DFT results

Within WC, zinc-blende silicon carbide (+2% uniaxial strain along [110], other dimensions held) is found to have a hole effective mass (harmonic mean over directions) of 0.493 m₀. Experimentally, unstrained SiC (3C, F-43m) has a hole mass of 0.45 m_e.

cubic Cr3Ir (No. 223) (no spin) was studied in DFT (PBE), where its D_calc equals 11.55 g/cm^3, its E_coh equals 4.99 eV atom⁻¹ and its density of states at the Fermi level equals 1.52 per eV per atom.

Within r2SCAN+U, rhombohedral PbMnF6 (No. 166) is found to have a formation energy of -2.61 eV atom⁻¹.

L12 Pt3Sn (No. 221) was studied in DFT (r2SCAN), where its net transport spin polarization along the majority-spin direction equals 0.0 %, its smallest principal plasma frequency equals 2.36 eV, its intraband plasma frequency maximised over crystal directions equals 2.36 eV, its ρ0λ equals 31.9 10⁻¹⁶ Ω m², its ρλ along the best axis equals 31.9 10⁻¹⁶ Ω m² and its resistivity times electron mean free path along the axis where the product is largest equals 31.9 10⁻¹⁶ Ω m².

The (110) surface plane of tetragonal TiNiCu (No. 107) (6.5 Å film) was studied in EAM (force field), where its surface energy equals 1.61 J/m^2.

A (110) film of HfRu (about 9 Å thick, with Al for the outermost Hf) was studied in DFT (PBEsol), where its mean nearest-neighbour distance equals 2.616 Å, its thickness between the outermost atoms equals 6.476 Å and its dNN between a substituted site and the rest of the film equals 2.629 Å.

trigonal LaLuO3 (lanthanum lutetium oxide) (No. 156) (+1.6% uniaxial strain along [0001]) was studied in DFT (PBE), where its static relative permittivity equals 24.3. In experiments on unstrained LaLuO3 (perovskite, Pnma), the static permittivity is 22 (single crystal).

Within r2SCANh, monoclinic Li5Ni3O8 (No. 8) is found to have a computed bandgap energy of 1.81 eV.

tetragonal AlBN2 (No. 115) was studied in DFT (PBEsol), where its V/N equals 8.0 Å3/atom.

Tl2WO4 (P-3m1) was studied in DFT (r2SCAN), where its electron density-of-states effective mass equals 3.68 m₀, its lightest principal electron mass equals 0.98 m₀, its electron effective mass in the heaviest direction equals 1.54 m₀, its interband spacing to the next-higher band at the electron band edge equals 0.44 eV, its valence-band DOS effective mass equals 6.33 m₀ and its lowest hole effective mass in any crystal direction equals 1.57 m₀.

cubic FePd3H (No. 221) was studied in DFT (r2SCAN), where its transport spin polarisation Pt equals 0.0 %, its smallest principal plasma frequency equals 2.65 eV, its intraband plasma frequency maximised over crystal directions equals 2.65 eV, its ρ0λ equals 27.8 10⁻¹⁶ Ω m², its ρλ along the best axis equals 27.8 10⁻¹⁶ Ω m² and its resistivity times electron mean free path along the axis where the product is largest equals 27.8 10⁻¹⁶ Ω m².

rhombohedral K3ZnPH2 (No. 160) was studied in DFT (r2SCAN), where its D_calc equals 2.17 g/cm^3, its ΔE vs. competing phases equals 12 meV per atom and its E_coh equals 2.14 eV atom⁻¹.

tetragonal YSc2InN4 (No. 99) (at 7.5 GPa) was studied in hybrid DFT (HSE06), where its computed bandgap energy equals 1.40 eV.

Within HSE06@PBE, rutile tin dioxide (No. 136) is found to have a computed bandgap energy of 2.75 eV. Measurements on SnO2 (P42/mnm) find a band gap of 3.6 eV (n-type).

tetragonal Mg2Mn3Se3S2 (No. 139) was studied in DFT (r2SCAN), where its splitting between the top two valence bands at the VBM equals 0.38 eV, its minimum energy separation to the next conduction band for states near the CBM equals 0.11 eV and its smallest separation ΔE_min to the next band for near-edge hole states equals 0.23 eV.

rhombohedral TiWC (No. 160) was studied in DFT (PBEsol) (remark: without LO-TO splitting), where its highest Γ-point phonon frequency equals 703 cm-1.

rhombohedral ZnSiN2 (zinc silicon nitride) (No. 160) (+3% biaxial strain in the (11-20) plane) was studied in DFT (PBE), where its E_strain equals 19.82 meV per atom and its half-trace of the in-plane stress tensor (compression negative) equals 9.148 GPa.

tetragonal CdInGaTe4 (No. 82) was studied in r2SCAN+rVV10, where its computed bandgap energy equals 1.51 eV.

tetragonal Pt4Te3S (No. 121) was studied in DFT (PBEsol), where its mean nearest-neighbour distance equals 2.466 Å, its lattice parameter a equals 5.363 Å, its S–neighbour distance averaged over the 4 closest atoms equals 2.409 Å and its Te–neighbour distance averaged over the 4 closest atoms equals 2.565 Å.

A sheet of rhombohedral GaS (gallium(II) sulfide) (No. 160) (2 layers) was studied in PET-OMAD-S+D3(BJ) (machine-learned potential), where its cleavage energy equals 0.46 J/m^2.

Within derived from perturbation theory for the dielectric response (r2SCAN), monoclinic CuHS (No. 13) is found to have an in-plane birefringence of 0.225.

Within r2SCAN+D4, monoclinic Lu(OH)Cl2 (No. 11) is found to have a layer exfoliation energy of 11.9 meV/Å².

Within DFT (r2SCAN), K2InH2(BH4) (P21/m) is found to have a formation energy of -0.33 eV atom⁻¹.

Within an independent-particle absorption spectrum (r2SCAN+rVV10, shifted to HSE06's gap), rhombohedral Hg3ZrTe2Br6 (No. 166) is found to have a birefringence at 589 nm of 0.014, a 589 nm refractive index of 2.49 and a computed blueshift of the optical absorption onset from the electronic band gap of 0.12 eV.